Computed values

When CsCuThTe3 (Cmcm) is calculated with r²SCAN+rVV10, the net magnetic moment is 0.00 μB/formula unit.

When monoclinic CaAuCl3 (No. 10) is calculated with r²SCAN+rVV10, the net moment per formula unit is 0.00 μB.

We ran r²SCAN+SOC on rhombohedral YOsH6 (No. 166) (remark: another spin order may be lower) and found that its total magnetic moment per formula unit is 0.86 μB.

We ran PBEsol+SOC on ZrCr4Co (P4/mmm) (remark: doubtful; another spin order may be lower) and found that its magnetic moment is 1.13 μB/formula unit.